With PBE, we obtain for InAuO (space group Cmme, no. 67) a unit cell volume of 258.4 Å³, a number of formula units Z of 4 and a volume per atom of 21.53 Å³.

Calculations on C6H4BrNO3 (space group P21/c, no. 14) with HSE06+D3 yield a unit cell volume of 738.9 Å³ and a number of atoms in the cell of 60.

Calculations on ZrPdGe (space group P63mc) with LDA yield a unit cell volume of 102.0 Å³ and a number of formula units Z of 2.

With rev-vdW-DF2, we obtain for TiPtS2Se2 (space group P2/m) a unit-cell volume of 124.5 Å³ and a number of atoms in the cell of 6.

Calculations on Li2AgCl3 (space group C2/m, no. 12) with PBE yield a volume of the unit cell (24 atoms) of 456.9 Å³.

Calculations on BaMgSi (space group P4/nmm, no. 129) with r2SCAN yield a unit cell volume (6 atoms) of 169.9 Å³ and a volume per atom of 28.32 Å³.

With rVV10, we obtain for V5Se2 (space group I4/mmm, no. 139) a unit cell volume of 224.0 Å³, a number of formula units Z of 2 and a volume per atom of 16.00 Å³.

Calculations on Mo2CrPtN (space group P4/mmm, no. 123) with LDA yield a unit cell volume (Z = 1) of 61.42 Å³ and a volume per atom of 12.28 Å³.